Simulation summary

AgCu7 (space group Pmmm, No. 47) / r2SCAN / unit cell volume 97.76 Å³ / number of atoms in the cell 8
MgZn (space group Pmma) / PBEsol / volume of the unit cell 68.61 Å³ / number of formula units Z 2 / volume per atom 17.15 Å³
Ni8Pt2FeMn (space group C2/m, No. 12) / HSE06 / conventional cell volume 296.3 Å³ / number of formula units Z 2
AuNa2Sb (space group Cmcm, No. 63) / HSE06 / cell volume 417.6 Å³ / number of formula units Z 4
Mn2SrSiP (space group P4/mmm, No. 123) / PBE / unit cell volume 173.7 Å³ / number of atoms in the cell 10
Zn2AgCa2P3 (space group P63/mmc, No. 194) / r2SCAN / conventional cell volume (16 atoms) 319.0 Å³ / volume per atom 19.94 Å³
GeSb2S4 (space group R3m) / LDA / volume of the conventional unit cell (hexagonal axes, Z = 3) 453.4 Å³
Ni2Pt3Pd2 (space group Fmm2, No. 42) / r2SCAN (remark: doubtful) / volume of the unit cell (Z = 4) 389.5 Å³
Ga12Cd11Ag12GdAsTe35 (space group Cm, No. 8) / r²SCAN+rVV10 / unit cell volume 4555 Å³ / number of atoms in the cell 144
NiLaMgSi2 (space group I-4m2, No. 119) / LDA / unit cell volume (Z = 2) 175.5 Å³
Rh3Hf (space group Pm-3m, No. 221) / PBEsol / cell volume V 59.06 Å³ / number of formula units Z 1
cubic SnK2Cl6 (space group Fm-3m, No. 225) / PBEsol / unit cell volume 983.5 Å³ / number of atoms in the cell 36
HgMgSe2 (space group P-4m2, No. 115) / TM / cell volume V 220.3 Å³ / number of formula units Z 2
PmCl3 (space group P63/mmc) / r²SCAN+rVV10 / volume of the unit cell 259.0 Å³ / number of formula units Z 2
GaAsO3 (space group P6322) / r²SCAN+rVV10 / unit cell volume (Z = 4) 261.2 Å³
Ag2AuAl (space group P4/mmm) / AM05 / cell volume V (4 atoms) 65.04 Å³ / volume per atom 16.26 Å³
Al2Nb3Ti2Si2 (space group Pnma, No. 62) / r2SCAN / unit cell volume 592.6 Å³ / number of atoms in the cell 36
IrSrBaO4 (space group Cmcm, No. 63) / r2SCAN / volume of the conventional unit cell 412.1 Å³ / number of formula units Z 4 / volume per atom 14.72 Å³
Ti2SiWC4 (space group P3m1, No. 156) / PBEsol / unit-cell volume (16 atoms) 194.8 Å³
Co3LuB2 (space group P6/mmm, No. 191) / B3LYP / cell volume (Z = 1) 64.92 Å³
Zn2SSe (space group P3m1, No. 156) / SevenNet-l3i5 (machine-learned potential) / unit cell volume 87.92 Å³ / number of formula units Z 1 / volume per atom 21.98 Å³
InHf3N2 (space group P63/mmc) / r2SCAN / volume of the unit cell (12 atoms) 179.8 Å³
CeTl2Br6 (space group R-3, No. 148) / r²SCAN+rVV10 / conventional cell volume (hexagonal axes, Z = 3) 921.0 Å³
CoCuNa2F7 (space group C2/c, No. 15) / r²SCAN+U / volume of the conventional unit cell 541.6 Å³ / number of formula units Z 4